crystal; symmetry; system; theory; remark; substitutional energy [eV]
CrPd6Zn; Pmmm, orthorhombic; Hg substituting for Zn (Hg_Zn), 1 in every 4 substituted; PBEsol; -; 0.7
Ir4CoAl5; P4/mmm, tetragonal; Cu substituting for Co (Cu_Co), 1 in every 4 substituted; r2SCAN+rVV10; doubtful: it includes the strain energy of another functional's geometry; 0.8
TaCr2; Fd-3m, cubic; Cu substituting for Ta (Cu_Ta), 1 in every 8 substituted; MACE-MPA-0 (machine-learned potential); -; 1.9
Cr2AlC; R3m, rhombohedral; Ti substituting for Cr (Ti_Cr) (site 2 of 2), 1 in every 14 substituted; PBEsol; -; -1.0
D03 Fe3Ga; Fm-3m; Mg substituting for Ga, 1 in 8; r2SCAN; -; 1.1
HfW2; P63/mmc; Re substituting for W (6-fold site), 1 in 24; PET-OMat-S (machine-learned potential); -; -0.6
MgSc4In3; Pmma, orthorhombic; Zr substituting for Sc (Zr_Sc) (site 2 of 2), 1 in every 16 substituted; WC; doubtful: it includes the strain energy of another functional's geometry; 0.4
Rh3Sn; Pm-3m, cubic; In substituting for Sn (In_Sn), 1 in every 8 substituted; HSE06; -; 0.6